formula & symmetry & system & functional & remark & result \\
\hline
triclinic C$_{10}$H$_{14}$MnN$_4$O$_8$ & P$\bar{1}$, No. 2 & - & r²SCAN+rVV10 & - & EFG tensor eigenvalue V$_{zz}$ for Mn -4.39 ×10²¹ V/m²; EFG asymmetry parameter η at the Mn site 0.34; size of the Mn NMR quadrupolar coupling C$_Q$ 35.0 MHz; Mn NQR frequency ν$_{NQR}$ (highest line) 10.3 MHz \\
cubic Cu$_6$MnO$_8$ & Fm$\bar{3}$m, No. 225 & - & HSE06 & - & theoretical single-spin-channel band gap 1.28 eV \\
LiPb2BrCl4 & C2/m & - & r²SCAN shifted to the HSE06 gap+SOC & - & optical absorption edge at 1 μm⁻¹ (direct transitions only) 3.37 eV; theoretical absorption onset relative to the band gap 0.07 eV; optical absorption edge at 10 μm⁻¹ (direct transitions only) 3.69 eV; direct absorption coefficient at 589 nm 0.00 per μm; photovoltaic efficiency limit of a 0.5 μm film from direct optical transitions 1.8 % \\
(20$\bar{2}$3)-oriented hexagonal ordered CrTe$_{0.5}$Se$_{0.5}$ surface & P$\bar{6}$m2, No. 187 & - & r2SCAN & - & surface energy σ 0.49 J/m^2 \\
(10$\bar{1}$)-oriented monoclinic La$_4$PTe$_2$S surface & P2/m, No. 10 & top layer La, then TeS & r²SCAN+rVV10 & - & vacuum work function 2.46 eV \\
orthorhombic SbO(AsO$_4$) & P2$_1$2$_1$2$_1$, No. 19 & Sb-121 Mossbauer data & r2SCAN & - & Sb isomer shift relative to InSb 8.90 mm/s; Mössbauer quadrupole coupling of antimony -3.30 mm/s; EFG tensor eigenvalue V$_{zz}$ for Sb 7.52 ×10²¹ V/m²; EFG asymmetry parameter η at the Sb site 0.57 \\
trigonal MgTiN$_2$ & P3m1, No. 156 & - & PBEsol & without LO-TO splitting & maximum zone-center phonon frequency (no LO-TO splitting) 689 cm^-1 \\
monoclinic Sr$_3$LaSb$_3$ & Cc, No. 9 & - & HSE06 & - & theoretical minimum vertical gap between the valence and conduction bands 1.25 eV; theoretical E$_g$ (with SOC) 0.92 eV; theoretical smallest direct gap including spin–orbit coupling (SOC) 1.05 eV \\